Calculated properties

At the PBEsol, with the gap widened to HSE06's level, InGaTe3 in #9 shows an electronic dielectric constant with a scissor shift to the HSE06 band gap of 9.1 and an ε_static (E_g widened to the HSE06 value) of 13.7.

At the r2SCAN level, Ba2ZnF6 in #14 shows a Ba-site V_zz of -5.64 ×10²¹ V/m², a quadrupole asymmetry parameter for barium of 0.68, a Ba quadrupolar coupling magnitude of 32.2 MHz, a position of the highest-frequency peak in the barium NQR spectrum of 17.3 MHz, a Zn-site V_zz of 2.84 ×10²¹ V/m² and a quadrupole asymmetry parameter for zinc of 0.53.

According to r2SCAN, a half-Heusler LiCdP(211) slab in #216 has a surface energy γ of 0.81 J m⁻².

Experiment gives OsSi (Pm-3m) a density of 13.98 g/cm³ (CsCl type). According to r2SCAN, OsSi in #221 has a shear modulus of 147 GPa, an elastic modulus of 383 GPa, a negative ratio of transverse to axial strain of 0.30, a theoretical density of 14.3 g/cm^3, a hydrostatic bulk modulus of 319 GPa and a universal anisotropic index of 0.77.